| compound | space group | functional | free path beyond which half of the heat is carried at 300 K by the Boltzmann equation in r2SCAN+U [nm] | share of the heat-carrying phonons' scattering that is by four-phonon collisions at 300 K by the Boltzmann equation in r2SCAN+U [%] |
|---|---|---|---|---|
| O3-sodium chromium oxide | R-3m | r2SCAN+U | 28.0 | 8.4 |